First-principles data

## SrSnSi3O9 [P-6c2], F_O, position 12l, fractional coordinates 0.09, 0.4, 0.11, optimal growth conditions for incorporating the defect
r²SCAN with HSE06 band edges results
formation energy (E_F = E_g/2): 0.91 eV